1. AlTi4N5 in I4/mmm, no. 139, spin-orbit: if heavy: anisotropic Eliashberg theory in r2SCAN r2SCAN superconducting critical temperature from the anisotropic Eliashberg equations with any spin–orbit coupling (SOC) correction applied 16.4 K
2. Ca3Ag3SiP2 in P-62m, no. 189: anisotropic Eliashberg theory in r2SCAN r2SCAN superconducting critical temperature from the anisotropic Eliashberg equations with any spin–orbit coupling (SOC) correction applied 0.0 K
3. NiAl2 in Fm-3m, no. 225, spin-orbit: if heavy: anisotropic Eliashberg theory in r2SCAN r2SCAN superconducting critical temperature from the anisotropic Eliashberg equations with any spin–orbit coupling (SOC) correction applied 0.0 K
4. Ti4C3O in R-3m, no. 166: anisotropic Eliashberg theory in r2SCAN r2SCAN superconducting critical temperature from the anisotropic Eliashberg equations with any spin–orbit coupling (SOC) correction applied 10.4 K
5. CaGa in Cmcm: anisotropic Eliashberg theory in r2SCAN r2SCAN superconducting critical temperature from the anisotropic Eliashberg equations with any spin–orbit coupling (SOC) correction applied 1.9 K